- tetragonal Zn₃Al (I4/mmm, tetragonal): HSE06 DOS within ~0.2 eV of EF 0.260 states/eV per atom, mean magnitude of the group velocity on the Fermi surface 16.45 10⁵ m/s
- orthorhombic Sc₆Pt₅Ag (Immm, orthorhombic): r²SCAN compression modulus 139 GPa
- monoclinic FrLi₅(BO₃)₂ (C2/c, monoclinic): r²SCAN electron DOS effective mass 0.51 m0, conduction band effective density of states Nc at 300 K 9.1e+18 cm⁻³, splitting between the lowest and second-lowest conduction bands 1.79 eV, hole effective mass 5.0 m0, DOS effective mass m*_DOS (holes) 9.6 m0, effective density of states in the valence band at 300 K 7.4e+20 cm⁻³
- monoclinic Cu₂In₂Sb (C2/m, monoclinic): GGA-PBEsol minimum distance between any two atoms 2.421 Å
- ZnZrNb2O8 (P2), V on Zr's site: HSE06 (0/+) CTL above the VBM 1.84 eV, (0/+) CTL below the CBM 3.01 eV, (−/0) CTL above the VBM 2.52 eV, (−/0) CTL below the CBM 2.33 eV, (2−/−) CTL above the VBM 4.17 eV, (2−/−) CTL below the CBM 0.69 eV
- monoclinic Sr₁₂Zn₂Co₆O₂₅ (C2/m, monoclinic): r²SCAN+U formation enthalpy -2.25 eV atom⁻¹
- Ba3Pd2S (Pmmn): r²SCAN average volume per atom 31.8 Å³ per atom
- tetragonal LaCu₂GaGe (I4mm, tetragonal), Zn_Ga, 1 in 5: r²SCAN a-axis lattice constant 4.250 Å, c-axis length 10.07 Å, average distance from the dopant site to its 5 nearest neighbors 2.483 Å, change in cell volume per atom -0.070 %
- LiMgGe (Pmmn): r²SCAN absolute value of eQV_zz/h at the magnesium nucleus 1.71 MHz, position of the highest-frequency peak in the magnesium NQR spectrum 0.472 MHz, electric field gradient (EFG) Vzz at germanium nuclei 16.5 ×10²¹ V/m², EFG asymmetry (Ge) 0.47, absolute value of eQV_zz/h at the germanium nucleus 78.1 MHz, position of the highest-frequency peak in the germanium NQR spectrum 12.8 MHz
- largely disordered CaW/a-HfO₂, with 4.5 O/nm² at the interface: r²SCAN with HSE06 band edges (remark: a learned potential made the glass; doubtful) EF − Ev at the interface 4.703 eV
- monoclinic Hg₂As₃Br (C2/c, monoclinic): r²SCAN+rVV10 C11 76.8 GPa, C12 50.8 GPa, C13 33.5 GPa, C22 75.2 GPa, C23 31.1 GPa, C33 60.0 GPa
- triclinic US₂O₉ (P1̄, triclinic): HSE06 computed smallest direct band-gap energy Eg,dir 4.68 eV, computed SOC-corrected band gap 4.33 eV, computed direct gap Eg,dir with spin-orbit coupling included 4.33 eV
- orthorhombic LaCN₂F (Cmcm, orthorhombic): GGA-PBEsol formation enthalpy -1.76 eV atom⁻¹
- monoclinic LaMg₃Ir₂ (C2/m, monoclinic): r²SCAN Fermi-level density of states 0.37 per eV per atom
- rhombohedral CaFeTi(PO₄)₃ (R3c, rhombohedral), at 300 K: r²SCAN+U median velocity of the phonons responsible for heat conduction 3.1 km/s
- monoclinic SbO(PO₄) (C2/c, monoclinic): r²SCAN average on-site force constant of Sb 618 N/m, average on-site force constant of P 1005 N/m, average on-site force constant of O 349 N/m
- hexagonal Nb₆NiGa₂ (P6̄2m, hexagonal): r²SCAN average Bader charge of Nb 0.63 e, average Bader charge of Ni -1.51 e, average Bader charge of Ga -1.13 e
- rock-salt MgS (Fm3̄m, cubic): r²SCAN explicit (electron-phonon) part of the temperature derivative of the energy gap at 300 K -0.37 meV/K, explicit (electron-phonon) part of the zero-point shift of Eg -193 meV, fixed-lattice el-ph ΔEg(300 K) including ZPR -250 meV
- ScHf4Fe5 (P4/mmm): r²SCAN imaginary part of the interband dielectric function at 3 eV 23, imaginary part of the interband dielectric function at 5 eV 12
- orthorhombic HfZrCu (Cmcm, orthorhombic): r²SCAN Fermi-level density of states 0.49 per eV per atom
- trigonal BiNiTeO₆ (P3̄1c, trigonal), (101̄0) surface, terminated by Ni (out of NiTe), with 2 O, 2 O, Te (out of NiTe) and Bi₂O₄ beneath: r²SCAN computed surface bandgap Eg 0.62 eV
- Hf6IrSn2 (P-62m): r²SCAN electric field gradient (EFG) Vzz at tin nuclei 16.9 ×10²¹ V/m², EFG asymmetry (Sn) 0.00
- triclinic ordered Mg₀.₅Hg₀.₅Se (P1, triclinic): HSE06 computed electronic band gap 1.75 eV
- CrRu4Ga2Al (I4mm), double counting: following, kelvin: 600: PBEsol+DMFT at 600 K share of the density of states projected onto magnetic ions at the poorer gap edge in dynamical mean-field theory (0 if there is no gap or a wide band sets it) 0.00 %